Computed values

rev-vdW-DF2 run on monoclinic AgAlP2S6 [No. 5] finished: volume of the conventional unit cell (20 atoms) = 406.4 Å³
WC run on cubic CrGa [No. 227] finished: volume of the unit cell = 209.5 Å³, number of formula units Z = 8
r2SCAN0 run on hexagonal caesium lithium sulphate [No. 173] finished: volume of the unit cell = 225.4 Å³, number of formula units Z = 2
GGA-PBEsol run on Cu3VSeS3 [R3m] finished: unit-cell volume (hexagonal axes, Z = 3) = 463.8 Å³
HSE03 run on monoclinic La2AlGe [No. 5] finished: cell volume V (8 atoms) = 224.7 Å³, volume per atom = 28.09 Å³
r2SCAN-L run on tetragonal LaScSb [No. 139] finished: unit cell volume (Z = 4) = 342.7 Å³
GGA-PBEsol run on hexagonal Ta2VN3 [No. 189] finished: cell volume = 64.14 Å³, number of formula units Z = 1, volume per atom = 10.69 Å³
r²SCAN run on orthorhombic Li2CdCl4 [No. 74] finished: volume of the unit cell (Z = 4) = 603.1 Å³
r2SCAN+U run on monoclinic CaFeO(AsO4) [No. 15] finished: unit cell volume (Z = 4) = 389.1 Å³, volume per atom = 12.16 Å³
r²SCAN run on tetragonal Fe4Al5 [No. 139] finished: volume of the unit cell (18 atoms) = 234.7 Å³
TPSS run on hexagonal Cs2Zn2SbP [No. 187] finished: volume of the conventional unit cell = 195.6 Å³, number of formula units Z = 1
r²SCAN run on BeGeAs2 [I-42d] finished: cell volume V (Z = 4) = 316.3 Å³